DFT results

| compound | symmetry | method | magnetic anisotropy energy [meV per magnetic atom] | spin magnetisation [T] |
|---|---|---|---|---|
| Ni6GaSi | P4/mmm | r2SCAN + spin-orbit coupling | -0.0005 | 0.17 |